DFT results

crystal, space group, method, remark, result
Cs2VI5Cl, Cm, r2SCAN+U+rVV10, -, total spin moment 1.00 μB/formula unit
FeAl2O4, Imma, r2SCAN+U, -, net magnetic moment 0.00 μB per formula unit
AgAsS2, P-1, DFT (PBEsol), -, magnetic moment 0.00 μB/formula unit
BaCaCu, "Cmcm, No. 63", r2SCAN+rVV10, the magnetic order is undecided, net magnetic moment 0.13 μB per formula unit
HfZr2GeO8, I-42m, DFT (r2SCAN), -, net moment 0.00 μB/formula unit
Mg2V4O9, "P-1, No. 2", r2SCAN+U, -, magnetic moment 6.0 μB per formula unit
SrMnRhGe2, "I-4m2, No. 119", DFT (PBEsol), other calculations of this phase find no net moment, net moment per formula unit 2.38 μB
VO(PO4)·H2O, "P2_1, No. 4", r2SCAN+D4, -, total spin moment per formula unit 0.00 μB
Sr2AgSi3, Fmmm, DFT (r2SCAN), -, net moment per formula unit 0.00 μB
H5IO6, "P2_1/c, No. 14", r2SCAN+rVV10, -, total magnetic moment 0.00 μB/formula unit
RhCo3Ni2, Amm2, DFT (r2SCAN), -, total spin moment 8.07 μB/formula unit
Mg3BeTe4, "I-42m, No. 121", DFT (r2SCAN), -, total spin moment 0.00 μB per formula unit